Mn$_{4}$CoGe (Cmmm, #65) by DFT-HSE06 -> theoretical VBM–CBM gap 0.00 eV
MgNb2O4 (Pnnm) by DFT-r2SCAN -> net spin moment 0.00 Bohr magnetons per atom
CeSc$_{3}$S$_{6}$ (P2$_{1}$/m, #11) by DFT-r2SCAN -> E$_{form}$ -2.24 eV/atom
MgTiNi$_{2}$Bi$_{2}$ (I-42d, #122) by DFT-r2SCAN -> average on-site harmonic force constant for magnesium 76 N/m, average on-site harmonic force constant for titanium 125 N/m, average on-site harmonic force constant for nickel 126 N/m, average on-site harmonic force constant for bismuth 160 N/m